[experimental] UAl2Si2 (Pm-3m, AuCu3 type, partly disordered, fit at lowest temperatures only): Sommerfeld coefficient = 27.9 mJ/(mol K²)
[experimental] LaNi5 (low-temperature value): Sommerfeld coefficient = 34.32 mJ/(mol K²)
[experimental] LaNiAl: Sommerfeld coefficient = 1.899 mJ/(mol K²)
[experimental] Mo (bcc): Sommerfeld coefficient = 1.8 mJ/(mol K²)
[experimental] CePdAl (P-62m, ZrNiAl type, heavy fermion): Sommerfeld coefficient = 249.9 mJ/(mol K²)
[experimental] Rh17S15: Sommerfeld coefficient = 110.02 mJ/(mol K²)
[experimental] URu2Si2: Sommerfeld coefficient = 180 mJ/(mol K²)
[experimental] W2B: Sommerfeld coefficient = 5.19 mJ/(mol K²)